Computed values

[r2SCAN+rVV10] Li2SiS3 (#36): total moment μ_tot = 0.00 μB per formula unit
[DFT-r2SCAN] V9Te8 (P1): total spin moment per formula unit = 0.00 μB
[DFT-HSE06] In3Al5As8 (#81): magnetic moment per formula unit = 0.00 μB
[DFT-HSE06] LiV4O8 (#1): total magnetic moment = 5.00 μB/formula unit